SrSb2O4 (R-3m) by rev-vdW-DF2 → unit-cell volume (hexagonal axes) 387.8 Å³, number of formula units Z 3
ordered PtS0.25Se1.75 (P3m1) by rVV10 → unit cell volume 256.8 Å³, number of atoms in the cell 12
CsRb3Br4 (Pm-3m) by r2SCAN+rVV10 → unit cell volume 337.2 Å³, number of formula units Z 1
Sr2SnI6 (C2/m) by rVV10 → volume of the conventional unit cell (Z = 2) 791.4 Å³
RbZnBi (P63/mmc) by r2SCAN+rVV10 → cell volume V (6 atoms) 210.8 Å³, volume per atom 35.14 Å³
layered hexagonal ScN by PET-OMAD-S (machine-learned potential) → conventional cell volume 52.55 Å³, number of atoms in the cell 4
ScCuB (Cmcm) by PET-MAD-S 1.6 (machine-learned potential) → volume of the conventional unit cell 152.0 Å³, number of formula units Z 4
KAgTe (P4/nmm) by DFT (r2SCAN) → unit cell volume (Z = 2) 183.6 Å³, volume per atom 30.60 Å³
CsLiHgSe2 (I-4m2) by PET-MAD-S 1.6 (machine-learned potential) → volume of the unit cell 289.9 Å³, number of atoms in the cell 10, volume per atom 28.99 Å³
SrLa2O4 (Cmcm) by DFT (PBEsol) → volume of the unit cell (Z = 4) 475.4 Å³
AlTaNi2 (P4/mmm) by SevenNet-l3i5 (machine-learned potential) → volume of the unit cell (Z = 1) 52.89 Å³
Cd3Zn12MnSe16 (I-43m) by DFT (r2SCAN) → cell volume V 1533 Å³, number of atoms in the cell 64
La6RhP2S3 (C2/m) by r2SCAN+rVV10 → cell volume V 631.9 Å³, number of formula units Z 2
MnP-type PtSi by vdW-DF2 → unit cell volume (8 atoms) 137.8 Å³
Zr3C (Immm) by DFT (PBEsol) → unit cell volume 149.1 Å³, number of formula units Z 2
Nd3Tl4 (R-3) by DFT (PBE) → conventional cell volume (hexagonal axes) 1244 Å³, number of formula units Z 6, volume per atom 29.61 Å³
Al2WO6 (P42/mnm) by DFT (r2SCAN) → conventional cell volume (18 atoms) 173.2 Å³
TiSb3P (Pm) by DFT (PBEsol) → unit cell volume 116.5 Å³, number of formula units Z 1, volume per atom 23.29 Å³
antiperovskite Sc3InC (Pm-3m) by DFT (r2SCAN) → unit cell volume 93.74 Å³, number of formula units Z 1
Y8Ir13Cu3 (R-3m) by DFT (r2SCAN) → volume of the unit cell (hexagonal axes, Z = 3) 1261 Å³, volume per atom 17.51 Å³
Cs2Ca2SbBi (P4mm) by PBEsol+D3(BJ) → cell volume V 241.0 Å³, number of formula units Z 1
PdIn3Zn4 (P4/mmm) by hybrid DFT (HSE06) → cell volume V 153.0 Å³, number of atoms in the cell 8
PtAl4Si (P4/mmm) by r2SCAN+SOC → conventional cell volume 104.1 Å³, number of atoms in the cell 6, volume per atom 17.35 Å³
Ti5HfCN5 (P3m1) by HSE03 → volume of the conventional unit cell (Z = 1) 117.9 Å³